{"compound": "tetragonal Fe4Hf5Nb", "space_group": "P4/mmm", "method": "r2SCAN", "shortest Hf–Fe distance [Å]": 2.70, "shortest Hf–Nb distance [Å]": 3.02}
{"compound": "Cu3Zn", "space_group": "Imm2", "method": "r2SCAN", "nearest-neighbour Cu–Cu distance [Å]": 2.55, "shortest Cu–Zn distance [Å]": 2.55}
{"compound": "triclinic Au2In4Pt", "space_group": "P-1", "method": "r2SCAN", "shortest Pt–In distance [Å]": 2.71, "shortest Au–In distance [Å]": 2.76}
{"compound": "GdZnPO", "space_group": "R-3m", "method": "r2SCAN", "shortest Gd–O distance [Å]": 2.29, "shortest Zn–P distance [Å]": 2.37}
{"compound": "Cs3Bi5Cu2S10", "space_group": "Pnnm", "method": "r2SCAN+rVV10", "shortest Cu–S distance [Å]": 2.32, "shortest Bi–S distance [Å]": 2.64, "shortest Cs–S distance [Å]": 3.40}
{"compound": "monoclinic I3Se", "space_group": "C2/m", "method": "r2SCAN+rVV10", "nearest-neighbour Se–Se distance [Å]": 2.39, "shortest Se–I distance [Å]": 2.70, "nearest-neighbour I–I distance [Å]": 3.01}
{"compound": "rhombohedral Au4LaY3", "space_group": "R-3m", "method": "r2SCAN", "shortest Y–Au distance [Å]": 2.98, "shortest La–Au distance [Å]": 3.22}
{"compound": "CaPd4In8", "space_group": "I4/mmm", "method": "r2SCAN", "shortest Pd–In distance [Å]": 2.81, "shortest Ca–In distance [Å]": 3.24}
{"compound": "LaPt3B", "space_group": "P4mm", "method": "r2SCAN", "shortest Pt–B distance [Å]": 2.13, "shortest La–Pt distance [Å]": 2.92}
{"compound": "orthorhombic Mn6NdSn6", "space_group": "Immm", "method": "r2SCAN", "shortest Mn–Sn distance [Å]": 2.78, "nearest-neighbour Sn–Sn distance [Å]": 2.89, "shortest Nd–Sn distance [Å]": 3.09}
{"compound": "MnIr5", "space_group": "Amm2", "method": "r2SCAN", "nearest-neighbour Ir–Ir distance [Å]": 2.68, "shortest Mn–Ir distance [Å]": 2.69}
{"compound": "tetragonal AlNb2Pd9", "space_group": "P4/mmm", "method": "r2SCAN", "shortest Nb–Pd distance [Å]": 2.72, "shortest Pd–Al distance [Å]": 2.77, "nearest-neighbour Pd–Pd distance [Å]": 2.77}
{"compound": "Sr3Ni4Cu2P6", "space_group": "Immm", "method": "r2SCAN", "shortest Ni–P distance [Å]": 2.25, "shortest Cu–P distance [Å]": 2.31, "shortest Sr–P distance [Å]": 3.13}
{"compound": "monoclinic Fe2O12Pr5", "space_group": "C2/m", "method": "r2SCAN+U", "shortest Fe–O distance [Å]": 1.84, "shortest Pr–O distance [Å]": 2.39}
{"compound": "trigonal LaSb3Y2", "space_group": "P-3m1", "method": "r2SCAN+rVV10", "shortest Y–Sb distance [Å]": 3.11, "shortest La–Sb distance [Å]": 3.23}
{"compound": "hexagonal Ti4Zn3", "space_group": "P6/mmm", "method": "r2SCAN", "nearest-neighbour Ti–Ti distance [Å]": 2.29, "nearest-neighbour Zn–Zn distance [Å]": 2.52, "shortest Ti–Zn distance [Å]": 2.84}
{"compound": "monoclinic Ba4I2SiTe", "space_group": "P2/m", "method": "r2SCAN+rVV10", "shortest Ba–Si distance [Å]": 3.21, "shortest Ba–Te distance [Å]": 3.44, "shortest Ba–I distance [Å]": 3.60}
{"compound": "triclinic Ba2CuMnO14P4", "space_group": "P1", "method": "r2SCAN+U", "shortest P–O distance [Å]": 1.48, "shortest Cu–O distance [Å]": 1.95, "shortest Mn–O distance [Å]": 2.06, "shortest Ba–O distance [Å]": 2.68}
{"compound": "La3RuPd", "space_group": "P-1", "method": "r2SCAN", "shortest La–Ru distance [Å]": 2.57, "nearest-neighbour Pd–Pd distance [Å]": 2.84}
{"compound": "tetragonal Au4CdInY2", "space_group": "P4/mmm", "method": "r2SCAN", "shortest Au–Cd distance [Å]": 3.00, "shortest Y–Au distance [Å]": 3.00, "shortest Au–In distance [Å]": 3.01}
{"compound": "rhombohedral Bi2NiO6Y", "space_group": "R3", "method": "r2SCAN+U", "shortest Ni–O distance [Å]": 2.10, "shortest Y–O distance [Å]": 2.20, "shortest Bi–O distance [Å]": 2.26}
{"compound": "Cr3Ni2Rh3", "space_group": "Immm", "method": "r2SCAN", "shortest Cr–Ni distance [Å]": 2.55, "shortest Ni–Rh distance [Å]": 2.58, "shortest Cr–Rh distance [Å]": 2.61}
{"compound": "rhombohedral La5Sc", "space_group": "R32", "method": "r2SCAN", "nearest-neighbour La–La distance [Å]": 3.48, "shortest La–Sc distance [Å]": 3.57}
{"compound": "rhombohedral K6NpO6", "space_group": "R-3", "method": "r2SCAN+U", "shortest Np–O distance [Å]": 2.10, "shortest K–O distance [Å]": 2.62}
{"compound": "Zr4Ni", "space_group": "P-1", "method": "r2SCAN", "shortest Zr–Ni distance [Å]": 2.53, "nearest-neighbour Zr–Zr distance [Å]": 2.86}
{"compound": "CaLaCu2", "space_group": "Amm2", "method": "r2SCAN", "nearest-neighbour Cu–Cu distance [Å]": 2.60, "shortest La–Cu distance [Å]": 2.97, "shortest Ca–Cu distance [Å]": 2.98}
{"compound": "monoclinic F8H11N", "space_group": "P21/c", "method": "r2SCAN+rVV10", "shortest H–F distance [Å]": 0.96, "shortest N–H distance [Å]": 1.02}
{"compound": "triclinic Cl8Hg2MnTl", "space_group": "P-1", "method": "r2SCAN+U+rVV10", "shortest Mn–Cl distance [Å]": 2.26, "shortest Hg–Cl distance [Å]": 2.48, "shortest Tl–Cl distance [Å]": 3.23}
{"compound": "monoclinic PaSb2Se6Tl2", "space_group": "C2/m", "method": "r2SCAN+rVV10", "shortest Pa–Se distance [Å]": 2.87, "shortest Sb–Se distance [Å]": 2.87, "shortest Tl–Se distance [Å]": 3.24}
{"compound": "monoclinic Ag2Br8NaPt", "space_group": "P2/m", "method": "r2SCAN+rVV10", "shortest Pt–Br distance [Å]": 2.48, "shortest Ag–Br distance [Å]": 2.66, "shortest Na–Br distance [Å]": 2.90}
{"compound": "monoclinic Br6CeSn", "space_group": "C2/m", "method": "r2SCAN+rVV10", "shortest Ce–Br distance [Å]": 2.77, "shortest Sn–Br distance [Å]": 2.91}
{"compound": "cubic CdF6MgRb2", "space_group": "Fm-3m", "method": "r2SCAN", "shortest Mg–F distance [Å]": 2.00, "shortest Cd–F distance [Å]": 2.23, "shortest Rb–F distance [Å]": 2.99}